DFT results

r2SCAN+rVV10 with HSE06 band edges predicts that the Ba vacancy (V_{Ba}) in Ba₃TiS₅ (space group #140) (Wyckoff position 8h (0.16, 0.66, 0), at the chemical potential limit most favourable to the defect) (remark: further charges may be stable) has a formation energy with Fermi level at valence band top (charge +2) of 0.28 eV, a formation energy with Fermi level at valence band top (charge +1) of 1.01 eV, a formation energy with Fermi level at valence band top (charge 0) of 1.61 eV, a formation energy with Fermi level at valence band top (charge -1) of 2.30 eV and a formation energy with Fermi level at valence band top (charge -2) of 3.06 eV.